DFT results

AuScO2 in R-3m
functional: hybrid DFT (HSE06)
ε_inf: 5.91
refraction index: 2.43
birefringence Δn: 0.260
reflectance in the transparent region below the gap: 0.174
electronic part of the polarisability (αel): 8.18 Å³ per formula unit

CsVH2Br8 in P-1
functional: r²SCAN+rVV10
ΔE(VB1–VB2): 0.02 eV

LaAuGa2 in Cmcm
functional: DFT (r2SCAN)
ħω_p (intraband, unscreened): 4.61 eV
minimum unscreened ħω_p over polarizations: 3.29 eV
energy of the lowest plasmon mode: 12.88 eV
plasmonic figure of merit −ε′/ε″ at 633 nm: 0.02
fraction of incident sunlight absorbed by an opaque specimen: 43 %
daylight transmittance of a 10 nm film: 27 %

C13H17FO2 in C2
functional: r²SCAN+rVV10 shifted to the HSE06 gap
n(589 nm) nearly ⊥ bc: 1.57
refractive index along the b axis at 589 nm: 1.67
refractive index (589 nm, 5° from c): 1.73

CrVO4-type InPO4 in Cmcm, absolute temperature 600 K
functional: DFT (r2SCAN)
lattice thermal conductivity κL: 5.0 W/m·K
lattice thermal conductivity without isotope scattering: 5.0 W/m·K
polycrystalline lattice thermal conductivity (100 nm grain size): 3.6 W/m·K
lattice thermal diffusivity (D_lat): 1.7 mm²/s
isochoric volumetric heat capacity: 2.96 MJ/(m³ K)
heat-capacity-weighted anharmonic phonon linewidth as a percentage of frequency: 3.6

trigonal Sc3HfSn2C2 in P3m1
functional: DFT (r2SCAN)
mean atomic volume: 18 Å3/atom

Th2N2Po in I4/mmm
functional: DFT (r2SCAN)
hull distance: 0.0 meV/atom
E_coh: 6.71 eV per atom
ρ_calc: 10.18 g/cm^3
formation enthalpy with spin-orbit coupling: -1.943 eV per atom

monoclinic RbIn2UBr8 in P2/m
functional: r²SCAN+rVV10
⟨q_Bader⟩(Rb): 0.85 e
⟨q_Bader⟩(In): 0.95 e
⟨q_Bader⟩(U): 2.18 e
⟨q_Bader⟩(Br): -0.62 e